DFT results

PtNiS₂ (#164) / DFT (PBEsol) / volume of the conventional unit cell (Z = 1): 57.82 Å³ / volume per atom: 14.46 Å³
xenotime terbium phosphate / DFT (PBE) / conventional cell volume: 298.3 Å³ / number of atoms in the cell: 24 / volume per atom: 12.43 Å³
CoNi₃Nb₂ (#166) / MACE-MPA-0 (machine-learned potential) / cell volume (hexagonal axes, Z = 3): 233.5 Å³
Fe3NiB2 (Fmm2) / PET-OMat-S (machine-learned potential) / unit cell volume: 215.9 Å³ / number of atoms in the cell: 24